{"compound": "BaRuGa3", "space_group": "Pm-3m, No. 221", "method": "r²SCAN", "electrons per atom (filled shells, Ba 5p)": 5.9, "band centre from the Fermi level (filled shells, Ba 5p) [eV]": -14.09, "electrons per atom (filled shells, Ru 4d)": 7.5, "band centre from the Fermi level (filled shells, Ru 4d) [eV]": -3.06, "electrons per atom (filled shells, Ga 4s)": 1.3, "band centre from the Fermi level (filled shells, Ga 4s) [eV]": -6.50}
{"compound": "CePtSn", "space_group": "Pnma, No. 62", "method": "r²SCAN", "electrons per atom (filled shells, Ce 5d)": 2.1, "band centre from the Fermi level (filled shells, Ce 5d) [eV]": -2.52, "electrons per atom (filled shells, Ce 4f)": 1.2, "band centre from the Fermi level (filled shells, Ce 4f) [eV]": -0.31, "electrons per atom (filled shells, Pt 5d)": 8.9, "band centre from the Fermi level (filled shells, Pt 5d) [eV]": -3.38}
{"compound": "Ag3Sn", "space_group": "Cmcm, No. 63", "method": "r²SCAN", "electrons per atom (filled shells, Ag 4d)": 9.8, "band centre from the Fermi level (filled shells, Ag 4d) [eV]": -5.07, "electrons per atom (filled shells, Sn 5s)": 1.7, "band centre from the Fermi level (filled shells, Sn 5s) [eV]": -7.45, "electrons per atom (filled shells, Sn 5p)": 3.2, "band centre from the Fermi level (filled shells, Sn 5p) [eV]": -3.29}
{"compound": "La2ScIn", "space_group": "P4/mmm", "method": "r²SCAN", "electrons per atom (filled shells, In 5s)": 1.2, "band centre from the Fermi level (filled shells, In 5s) [eV]": -5.31, "electrons per atom (filled shells, In 5p)": 2.4, "band centre from the Fermi level (filled shells, In 5p) [eV]": -1.36}
{"compound": "AgPbSF", "space_group": "P4/nmm, No. 129", "method": "r²SCAN", "electrons per atom (filled shells, Ag 4d)": 9.8, "band centre from the valence band top (filled shells, Ag 4d) [eV]": -3.62, "electrons per atom (filled shells, Pb 6s)": 1.9, "band centre from the valence band top (filled shells, Pb 6s) [eV]": -6.99, "electrons per atom (filled shells, Pb 6p)": 0.9, "band centre from the valence band top (filled shells, Pb 6p) [eV]": -4.17}
{"compound": "NbRh3Al2", "space_group": "P4/mmm", "method": "r²SCAN", "electrons per atom (filled shells, Nb 4d)": 4.1, "band centre from the Fermi level (filled shells, Nb 4d) [eV]": -2.34, "electrons per atom (filled shells, Rh 4d)": 8.4, "band centre from the Fermi level (filled shells, Rh 4d) [eV]": -3.03, "electrons per atom (filled shells, Al 3p)": 2.1, "band centre from the Fermi level (filled shells, Al 3p) [eV]": -4.23}
{"compound": "Rb2LaCeSe4", "space_group": "P2/m, No. 10", "method": "r2SCAN+rVV10", "electrons per atom (filled shells, Rb 4p)": 6.0, "band centre from the valence band top (filled shells, Rb 4p) [eV]": -11.57, "electrons per atom (filled shells, La 5d)": 1.7, "electrons per atom (filled shells, La 4f)": 0.2, "band centre from the valence band top (filled shells, La 4f) [eV]": -2.04, "electrons per atom (filled shells, Ce 5d)": 1.7}
{"compound": "Ba5V5O14", "space_group": "P1", "method": "r2SCAN+U", "electrons per atom (filled shells, Ba 5p)": 5.9, "band centre from the Fermi level (filled shells, Ba 5p) [eV]": -12.77, "electrons per atom (filled shells, V 3d)": 3.1, "band centre from the Fermi level (filled shells, V 3d) [eV]": -3.81, "electrons per atom (filled shells, O 2p)": 5.0, "band centre from the Fermi level (filled shells, O 2p) [eV]": -4.38}
{"compound": "Cs2VI5Cl", "space_group": "Cm", "method": "r2SCAN+U+rVV10", "electrons per atom (filled shells, Cs 5p)": 6.0, "band centre from the Fermi level (filled shells, Cs 5p) [eV]": -7.41, "electrons per atom (filled shells, V 3d)": 3.5, "band centre from the Fermi level (filled shells, V 3d) [eV]": -2.11, "electrons per atom (filled shells, I 5p)": 5.4, "band centre from the Fermi level (filled shells, I 5p) [eV]": -1.56}
{"compound": "Mn4ZnSnC2", "space_group": "P-6m2, No. 187", "method": "r²SCAN", "electrons per atom (filled shells, Mn 3d)": 5.6, "band centre from the Fermi level (filled shells, Mn 3d) [eV]": -3.04, "electrons per atom (filled shells, Zn 3d)": 10, "band centre from the Fermi level (filled shells, Zn 3d) [eV]": -7.20, "electrons per atom (filled shells, Sn 5s)": 1.5, "band centre from the Fermi level (filled shells, Sn 5s) [eV]": -7.97}
{"compound": "In9Sn2Bi", "space_group": "P4/mmm, No. 123", "method": "r²SCAN", "electrons per atom (filled shells, Sn 5p)": 2.3, "band centre from the Fermi level (filled shells, Sn 5p) [eV]": -3.01, "electrons per atom (filled shells, Bi 6s)": 1.8, "band centre from the Fermi level (filled shells, Bi 6s) [eV]": -10.61, "electrons per atom (filled shells, Bi 6p)": 3.0, "band centre from the Fermi level (filled shells, Bi 6p) [eV]": -2.81}
{"compound": "LaMg2Ir2", "space_group": "I4/mmm, No. 139", "method": "r²SCAN", "electrons per atom (filled shells, La 5d)": 2.1, "band centre from the Fermi level (filled shells, La 5d) [eV]": -2.86, "electrons per atom (filled shells, La 4f)": 0.2, "band centre from the Fermi level (filled shells, La 4f) [eV]": -2.05, "electrons per atom (filled shells, Ir 5d)": 8.4, "band centre from the Fermi level (filled shells, Ir 5d) [eV]": -2.36}
{"compound": "Ca4Al2Si2O11", "space_group": "C2, No. 5", "method": "r²SCAN", "electrons per atom (filled shells, Al 3p)": 0.7, "band centre from the valence band top (filled shells, Al 3p) [eV]": -4.51, "electrons per atom (filled shells, Si 3p)": 0.9, "band centre from the valence band top (filled shells, Si 3p) [eV]": -4.51, "electrons per atom (filled shells, O 2p)": 5.3, "band centre from the valence band top (filled shells, O 2p) [eV]": -2.68}
{"compound": "Na2CaCoF6", "space_group": "P2_1/c, No. 14", "method": "r2SCAN+U", "electrons per atom (filled shells, Co 3d)": 7.1, "band centre from the valence band top (filled shells, Co 3d) [eV]": -2.07, "electrons per atom (filled shells, F 2p)": 5.8, "band centre from the valence band top (filled shells, F 2p) [eV]": -3.61}
{"compound": "Sr2LaMn2O7", "space_group": "I4mm, No. 107", "method": "r2SCAN+U", "electrons per atom (filled shells, O 2p)": 5.1, "band centre from the Fermi level (filled shells, O 2p) [eV]": -3.43}
{"compound": "TiNiZn3", "space_group": "Pm-3m, No. 221", "method": "r²SCAN", "electrons per atom (filled shells, Ti 3d)": 3.4, "band centre from the Fermi level (filled shells, Ti 3d) [eV]": -1.67, "electrons per atom (filled shells, Ni 3d)": 9.0, "band centre from the Fermi level (filled shells, Ni 3d) [eV]": -1.92, "electrons per atom (filled shells, Zn 3d)": 9.9, "band centre from the Fermi level (filled shells, Zn 3d) [eV]": -7.38}
{"compound": "CoPO4 (cobalt(III) phosphate)", "space_group": "Pna2_1, No. 33", "method": "r2SCAN+U", "electrons per atom (filled shells, Co 3d)": 6.8, "band centre from the valence band top (filled shells, Co 3d) [eV]": -4.24, "electrons per atom (filled shells, P 3p)": 1.0, "band centre from the valence band top (filled shells, P 3p) [eV]": -4.95, "electrons per atom (filled shells, O 2p)": 5.1, "band centre from the valence band top (filled shells, O 2p) [eV]": -2.76}
{"compound": "Ti3Ni4As4", "space_group": "Pm, No. 6", "method": "r²SCAN", "electrons per atom (filled shells, Ti 3d)": 3.0, "band centre from the Fermi level (filled shells, Ti 3d) [eV]": -2.39, "electrons per atom (filled shells, Ni 3d)": 8.9, "band centre from the Fermi level (filled shells, Ni 3d) [eV]": -2.40, "electrons per atom (filled shells, As 4s)": 1.6, "band centre from the Fermi level (filled shells, As 4s) [eV]": -12.33}
{"compound": "LaMg3Ge2", "space_group": "C2/m, No. 12", "method": "r²SCAN", "electrons per atom (filled shells, Ge 4p)": 3.7, "band centre from the Fermi level (filled shells, Ge 4p) [eV]": -2.87}
{"compound": "La2Mg4CuAg", "space_group": "Amm2, No. 38", "method": "r²SCAN", "electrons per atom (filled shells, Ag 4d)": 9.8, "band centre from the Fermi level (filled shells, Ag 4d) [eV]": -5.57}
{"compound": "CaYAuGa", "space_group": "P4mm, No. 99", "method": "r²SCAN", "electrons per atom (filled shells, Ga 4p)": 2.6, "band centre from the Fermi level (filled shells, Ga 4p) [eV]": -1.72}
{"compound": "Sc5Ir4Zn", "space_group": "P4/mmm, No. 123", "method": "r²SCAN", "electrons per atom (filled shells, Sc 3d)": 1.9, "band centre from the Fermi level (filled shells, Sc 3d) [eV]": -2.74, "electrons per atom (filled shells, Ir 5d)": 8.1, "band centre from the Fermi level (filled shells, Ir 5d) [eV]": -3.10, "electrons per atom (filled shells, Zn 3d)": 9.9, "band centre from the Fermi level (filled shells, Zn 3d) [eV]": -7.41}
{"compound": "KFe(CO3)2", "space_group": "R-3", "method": "r2SCAN+U", "electrons per atom (filled shells, O 2p)": 4.8, "band centre from the valence band top (filled shells, O 2p) [eV]": -3.31}
{"compound": "RuSn2", "space_group": "I4/mcm", "method": "r²SCAN", "electrons per atom (filled shells, Ru 4d)": 7.6, "band centre from the Fermi level (filled shells, Ru 4d) [eV]": -2.16, "electrons per atom (filled shells, Sn 5s)": 1.4, "band centre from the Fermi level (filled shells, Sn 5s) [eV]": -7.35, "electrons per atom (filled shells, Sn 5p)": 2.4, "band centre from the Fermi level (filled shells, Sn 5p) [eV]": -3.58}